Q: What does r2SCAN meta-GGA give for Ru2Rh6Pt (C2/m)?
A: The ρλ along the worst axis is 6.77 ×10⁻¹⁶ Ω m².